Computed values

Compound & Space group & Method & Volume of the conventional unit cell (16 atoms) [Å³] \\
\hline
Ru$_{2}$ZrGe & No. 225 & DFT (PBE) & 247.8 \\